Calculated properties

C8H6ClN3O (space group P-1) | r²SCAN+rVV10 | E above hull: 282 meV atom⁻¹ | cohesive energy (E_coh): 5.08 eV/atom | crystal density: 1.68 g/cm3
K2CaCoF6 (space group P2/m) | r²SCAN+U | E above hull: 32 meV atom⁻¹ | crystal density: 3.17 g/cm3
NaRhF5 (space group C2/c) | r2SCAN | E above hull: 1 meV atom⁻¹ | cohesive energy (E_coh): 3.68 eV/atom | crystal density: 3.64 g/cm3
RbScS2O8 (space group P-3m1) | r2SCAN | E above hull: 10 meV atom⁻¹ | cohesive energy (E_coh): 4.99 eV/atom | crystal density: 2.80 g/cm3
C10H4I2 (space group P2_1/c) | r²SCAN+rVV10 | E above hull: 493 meV atom⁻¹ | cohesive energy (E_coh): 5.17 eV/atom | crystal density: 2.59 g/cm3 | heat of formation with spin-orbit effects included: 0.415 eV/atom
CaBiSe2F (space group P4/nmm) | r²SCAN+rVV10 | E above hull: 48 meV atom⁻¹ | cohesive energy (E_coh): 4.14 eV/atom | crystal density: 6.03 g/cm3 | heat of formation with spin-orbit effects included: -1.878 eV/atom
CaN3H13B2 (space group P2_1/c) | r²SCAN+rVV10 | E above hull: 22 meV atom⁻¹ | cohesive energy (E_coh): 3.61 eV/atom | crystal density: 1.25 g/cm3
C8H2O3Br2 (space group P-1) | r²SCAN+rVV10 | E above hull: 235 meV atom⁻¹ | cohesive energy (E_coh): 5.46 eV/atom | crystal density: 2.51 g/cm3
Sn2UK3S6 (space group C2/m) | r²SCAN+rVV10 | E above hull: 4 meV atom⁻¹ | cohesive energy (E_coh): 4.12 eV/atom | crystal density: 4.09 g/cm3 | heat of formation with spin-orbit effects included: -1.279 eV/atom
CuNaKCl3 (space group Cmcm) | r2SCAN | E above hull: 17 meV atom⁻¹ | cohesive energy (E_coh): 3.25 eV/atom | crystal density: 2.73 g/cm3
NiSeS (space group P2_13) | r2SCAN | E above hull: 18 meV atom⁻¹ | cohesive energy (E_coh): 3.74 eV/atom | crystal density: 5.59 g/cm3
UH2I3 (space group C2/m) | r²SCAN+rVV10 | E above hull: 86 meV atom⁻¹ | cohesive energy (E_coh): 3.26 eV/atom | crystal density: 4.81 g/cm3 | heat of formation with spin-orbit effects included: -0.717 eV/atom